rhombohedral AgAuMgSr in R3m, #160 was studied in r²SCAN, where its mean density of states in a window of roughly ±0.2 eV centred on E<sub>F</sub> equals 0.442 states/eV per atom, its mean magnitude of the group velocity on the Fermi surface equals 7.492 10⁵ m/s, its direction-averaged ω<sub>p</sub> equals 5.668 eV, its ab-plane unscreened plasma frequency equals 6.340 eV, its intraband plasma energy for polarisation parallel to the c axis equals 3.996 eV and its (ρλ)_avg over directions equals 13.45 10⁻¹⁶ Ω m². perovskite CdVO3 in Pnma was studied in r2SCAN+U, where its bulk modulus B equals 200 GPa. Within r²SCAN, hexagonal GaCu<sub>5</sub> in P-62m, #189 is found to have an ε<sub>2</sub> at 3 eV excluding the intraband (Drude) term of 6.8 and an ε<sub>2</sub> at 5 eV excluding the intraband (Drude) term of 6.7. P42/mnm MoO2(001) on P-6m2 InSe(0001) was studied in r2SCAN+rVV10 (remark: this method failed a lab check: work of separation), where its W<sub>sep</sub> equals 0.683 J m⁻².